DFT results

crystal & symmetry & functional & result \\
\hline
SrTa2Cl12 & I-42d & HSE06 & theoretical bandgap energy 4.02 eV \\
KTaSe3 & #33 & r²SCAN & volume 28.5 A^3/atom \\